First-principles data

[r²SCAN] Rh₂CrGe (I4/mmm): magnetic moment = 0.0 μB per atom
[r²SCAN] PbGe3 (P-4m2): mass density = 6.513 g/cm³, mean nearest-neighbour distance = 2.560 Å, cell parameter a = 4.224 Å, cell parameter along the c axis = 6.074 Å, mean bond length between the Pb site and its 4 nearest neighbours = 2.693 Å
[HSE] La₂NbO₅ (321) surface (I4/m), outermost layer O, subsurface O and LaNbO, from the bulk band edges: surface electron affinity (EA) = 3.7 eV
[BLYP] Pb₂GeTe₂F₂ (P4̄m2) (remark: without LO-TO splitting): maximum zone-center phonon frequency (no LO-TO splitting) = 218 cm^-1
[r²SCAN] Fe4Ni (R-3m): mean atomic volume = 12 Å^3/atom
[r²SCAN] Mn₄Co₈ZnIn₃ (Pm3̄m), +1% equibiaxial strain in (110): calculated bandgap energy = 0.0 eV
[HSE] (As₂H₄)(H₂S)₆(As₄S₄)₄ (P1̄): calculated bandgap energy = 2.8 eV
[r²SCAN] MgZr₂Cu₆ (P6/mmm): ⟨V_Bader⟩(Mg) = 5.9 Å3, ⟨V_Bader⟩(Zr) = 14.4 Å3, ⟨V_Bader⟩(Cu) = 16.5 Å3
[AM05] hexagonal molybdenum phosphide: density of states within about 0.2 eV of the Fermi energy = 0.381 states/eV per atom, average vF = 6.343 10⁵ m/s, Drude plasma energy ħω_p averaged over directions = 5.628 eV, bare in-plane plasma frequency ωp,ab = 5.329 eV, unscreened plasma frequency along c = 6.183 eV, ρ × λ (directional average) = 10.93 10⁻¹⁶ Ω m²
[r²SCAN] Y₅Ga₃ (112̄2) surface (P6₃/mcm): electron work function = 3.3 eV
[r²SCAN] Cs2U2O7 (C2/m): hull distance = 7 meV atom⁻¹, cohesive energy = 5.96 eV/atom, mass density = 6.48 g/cm³, ΔHf (incl. SOC) = -3.061 eV/atom [experiment: formation enthalpy -3225.5 kJ/mol, or -3.0391 eV/atom (single crystal, 298.15 K, recalculated with revised auxiliary data, solution calorimetry)]
[GGA-PBEsol] Ti₃N₂ (R3̄c): mass density = 5.23 g/cm³, E_hull (compound itself excluded from the hull) = 44 meV atom⁻¹, density of states at the Fermi level = 0.39 per eV per atom
[r2SCAN+rVV10] Rb₃U₃SnSe₈ (R3̄m): mean net atomic charge of Rb from Bader analysis = 0.80 e, mean net atomic charge of U from Bader analysis = 1.93 e, mean net atomic charge of Sn from Bader analysis = 0.93 e, mean net atomic charge of Se from Bader analysis = -1.14 e
[r²SCAN] HfZrTiNi2Pd2As4 (Pm) (remark: metallic, and in good metals electrons carry most of the heat): Pugh's ratio B/G = 2.25, longitudinal speed of sound = 5.11 km/s, sound velocity vT (shear mode) = 2.70 km/s, mean sound velocity vm = 3.01 km/s, θ_Debye = 353 K, minimum lattice thermal conductivity κ_min = 0.90 W/mK
[r²SCAN] PdAuGa (P6̄2m): partial DOS of Pd 4d states at EF per eV and Pd atom = 0.12, partial DOS of Au 5d states at EF per eV and Au atom = 0.050, partial DOS of Ga 4s states at EF per eV and Ga atom = 0.074, partial DOS of Ga 4p states at EF per eV and Ga atom = 0.22
[r²SCAN] LaZrCo10 (Pmmm), neutral Co vacancy (site 1 of 5), 24-atom cell, from the pure elements (remark: doubtful: it includes the strain energy of another functional's geometry): E_f = 1.4 eV
[GGA-PBEsol] Mn2CoSn (F-43m) (remark: doubtful): frequency of the lowest Γ-point optical mode (negative values denote imaginary frequencies) = 189.9 cm^-1
[r²SCAN] Sc₂InP (R3̄m): imaginary part of the interband dielectric function at 3 eV = 14, imaginary part of the interband dielectric function at 5 eV = 5.9
[r²SCAN] BaAg₂In (R3̄m): spectral position of the reflectivity minimum = 420 nm, R at the reflectance dip = 27 %
[HSE] LaVN2 (P4/mmm): calculated bandgap energy = 0.0 eV
[r²SCAN] MnU₂N₃ (Immm) (remark: metallic, and in good metals electrons carry most of the heat): Pugh's ratio B/G = 1.86, longitudinal speed of sound = 5.19 km/s, sound velocity vT (shear mode) = 2.90 km/s, mean sound velocity vm = 3.23 km/s, θ_Debye = 410 K, minimum lattice thermal conductivity κ_min = 1.1 W/mK
[r²SCAN] D022 TaNi₃ (I4/mmm): C11 = 333 GPa, C12 = 217 GPa, C13 = 184 GPa, C33 = 358 GPa, C44 = 134 GPa, C66 = 137 GPa
[HSE] ZrPd₂Au (I4/mmm), under an applied pressure of 10 GPa: frequency of the lowest Γ-point optical mode (negative values denote imaginary frequencies) = 135.6 cm^-1
[r²SCAN] RbMgVO₄ (F4̄3m): calculated bandgap energy = 4.1 eV
[r2SCAN with HSE06 band edges] SrSc₂S₄ (Pnma), Cl dopant on a S site, 4c site (0.38, 0.25, 0.53), most favorable growth conditions for this defect: defect formation energy of the +1 charge state for EF at the valence band edge = -1.46 eV, defect formation energy of the 0 charge state for EF at the valence band edge = 0.84 eV
[r2SCAN+rVV10] SrCa₂PbSe₄ (P2/m): ΔEf = -1.9 eV/atom
[r2SCAN with HSE06 band edges] ZrCr₂/silicon(001) (remark: this method failed its lab check): electron injection barrier = 0.46 eV, hole injection barrier = 0.66 eV
[r²SCAN] Rh₃Sn₂Bi (P6/mmm): mass density = 10.50 g/cm³, E_hull (compound itself excluded from the hull) = 60 meV atom⁻¹, cohesive energy = 4.52 eV/atom, density of states at the Fermi level = 0.42 per eV per atom
[r2SCAN+rVV10] La₂PtTe (R3̄m): mean net atomic charge of La from Bader analysis = 1.57 e, mean net atomic charge of Pt from Bader analysis = -1.85 e, mean net atomic charge of Te from Bader analysis = -1.29 e
[r2SCAN+rVV10] Mg(H₂PO₂)₂·6H₂O (P4₂/nmc): hull distance = 34 meV atom⁻¹, cohesive energy = 3.83 eV/atom, mass density = 1.65 g/cm³ [experiment: Mg(H2PO2)2(H2O)6 (I41/acd): density 1.56 g/cm³]
[r²SCAN] Ba₂Y₂Zn₈O₁₃ (Cm): hull distance = 45 meV atom⁻¹, cohesive energy = 4.68 eV/atom, mass density = 5.53 g/cm³
[DD-r2SCANH] InAl₂As₃ (I4̄m2), constrained to the InAl₂P₃ lattice: calculated bandgap energy = 2.0 eV